Simulation summary

Compound  Space group  Case  Theory  Remark  Result
RhIr2Cu  No. 12  Ir-193 Mossbauer data  r2SCAN  -  Ir Mössbauer isomer shift with respect to iridium metal 0.49 mm/s
monoclinic InSe  -  In-site vacancy (V_In), defect formation energy minimized over growth conditions  r2SCAN+rVV10 with HSE06 band edges  further charges may be stable  formation energy with the Fermi level at midgap 2.36 eV
InGaS2  No. 31  -2.4% axial strain along [010] at fixed cross-section  PBEsol  doubtful: it relaxed to a cell whose proportions differ from the given one's by over 8%  total energy per atom referenced to zero strain 5.876 meV per atom; uniaxial stress (+ tensile, − compressive) -3.862 GPa
BaIr4Si4  No. 87  -  r2SCAN  -  calculated band gap 0.0 eV
Cs2KGaF6  No. 225  -  HSE06  -  calculated minimum direct band gap 8.668 eV
CdHg7S5Se3  P3m1  -  HLE16  -  hole conductivity effective mass (directional harmonic mean) 0.199 m_e
ScCu2NiB  No. 123  -  SevenNet-0 (machine-learned potential)  -  softest optical mode frequency at q = 0 (negative if unstable) -157.1 cm-1
Na2CdGe2Se6  No. 9  at the r2SCAN+rVV10 geometry  G0W0 from r2SCAN, plus r2SCAN's shift by spin-orbit coupling  -  calculated band gap 3.0 eV
Mg5Rh4Au  No. 123  -  r2SCAN  -  imaginary part of the dielectric constant due to interband transitions at 0.5 eV 67; imaginary part of the dielectric constant due to interband transitions at 0.75 eV 37; imaginary part of the dielectric constant due to interband transitions at 1 eV 26; imaginary part of the dielectric constant due to interband transitions at 1.25 eV 19; imaginary part of the dielectric constant due to interband transitions at 1.5 eV 19; imaginary part of the dielectric constant due to interband transitions at 2 eV 14
Lu3AlO6  No. 148  -  r2SCAN shifted to the HSE06 gap  -  refractive index n (λ → ∞) 1.90; high-frequency relative permittivity 3.61; refractive index at 589 nm 1.92; zero-frequency electronic birefringence Δn(0) 0.006; optical anisotropy Δn (589 nm) 0.006; Abbe number 55
TmZn12  No. 139  -  r2SCAN  -  superconducting critical temperature T_c at μ* = 0.10 without 4f magnetic moments 0.00 K; superconducting critical temperature T_c at μ* = 0.16 without 4f magnetic moments 0.00 K
AgCuCdSiS4(001) surface  No. 82  top layer Ag (out of AgCu), then 2 S, from the bulk band edges  HSE06  -  VBM depth below vacuum 5.5 eV
Ga8PAs7  No. 42  neutral As-on-Ga antisite (As_Ga) (site 2 of 4), 32-atom supercell, referenced to the pure elements  r2SCAN  -  formation energy 2.5 eV
Ba3MgTaNbO9  No. 156  -  r2SCAN  -  bulk modulus B_0 144 GPa
dolomite CaMg(CO3)2  No. 148  O-site vacancy (V_O)  DD-RSH-CAM  -  (2+/+) double donor level above the valence band 4.23 eV; (2+/+) double donor level below the conduction band 5.99 eV; (+/0) donor level above the valence band 4.81 eV; (+/0) donor level below the conduction band 5.42 eV; (0/-) acceptor level above the valence band 8.09 eV; (0/-) acceptor level below the conduction band 2.14 eV
GaTe  No. 160  -  r2SCAN+rVV10  -  average QTAIM atomic volume of Ga 20.0 Å3; average QTAIM atomic volume of Te 40.7 Å3